Simulation summary

With HSE06, we obtain for tetragonal VAcO₃ (space group I4/mcm) a unit cell volume of 249.8 Å³ and a number of formula units Z of 4.